Computed values

r²SCAN predicts that tetragonal AlCuOTe (P4/nmm, no. 129) has a quadrupole coupling size (Al) of 2.35 MHz, a highest NQR line (Al) of 0.706 MHz, a field gradient Vzz (O) of -1.42 ×10²¹ V/m², a field gradient's asymmetry (O) of 0.00, a quadrupole coupling size (O) of 0.877 MHz and a highest NQR line (O) of 0.263 MHz. r²SCAN predicts that tetragonal TiZr4SiSb2 (I4/mcm, no. 140) has a quadrupole coupling size (Ti) of 20.9 MHz, a highest NQR line (Ti) of 4.49 MHz, a field gradient Vzz (Si) of 4.14 ×10²¹ V/m², a field gradient's asymmetry (Si) of 0.00, a field gradient Vzz (Sb) of 9.52 ×10²¹ V/m² and a field gradient's asymmetry (Sb) of 0.94.